Calculated properties

- AlZr8(3 0 1) [I4/mmm]: DFT-r2SCAN workfunction 4.2 eV